{"compound": "triclinic C15H10Br2O", "space_group": "P-1, triclinic", "method": "r2SCAN+rVV10", "hole mass (at 13° from c) [m_e]": 1.2, "hole mass (at 23° from a) [m_e]": 8.6, "hole mass (at 23° from the normal to the ac plane) [m_e]": 44}
{"compound": "NaLiRuF6", "space_group": "C2/c", "method": "r2SCAN", "hole mass (at 6° from [10−1]) [m_e]": 29, "hole mass (along b) [m_e]": 46}
{"compound": "monoclinic F8 Mo1 Pb2 Rb1", "space_group": "P2/m, monoclinic", "method": "r2SCAN+U", "hole mass (at 12° from [101]) [m_e]": 11, "hole mass (at 22° from a) [m_e]": 33}
{"compound": "monoclinic Cu1 Na2 O6 Pd2", "space_group": "C2/m, monoclinic", "method": "r2SCAN", "hole mass (along b) [m_e]": 13, "hole mass (at 3° from a) [m_e]": 36, "hole mass (at 3° from the normal to the ab plane) [m_e]": 48}
{"compound": "NbOF3", "space_group": "P-1", "method": "r2SCAN+rVV10", "hole mass (along b) [m_e]": 4.9}
{"compound": "tetragonal Ba11 C2 N10", "space_group": "P4_2/mnm, tetragonal", "method": "r2SCAN", "hole mass (in the ab plane) [m_e]": 30, "hole mass (along c) [m_e]": 1.4}
{"compound": "hexagonal Bi1 F3", "space_group": "P6_3/mmc, hexagonal", "method": "r2SCAN", "hole mass (in the ab plane) [m_e]": 12, "hole mass (along c) [m_e]": 0.62}
{"compound": "orthorhombic B1 O6 Y3", "space_group": "Cmc2_1, orthorhombic", "method": "r2SCAN", "hole mass (along c) [m_e]": 0.68, "hole mass (along b) [m_e]": 5.3, "hole mass (along a) [m_e]": 8.9}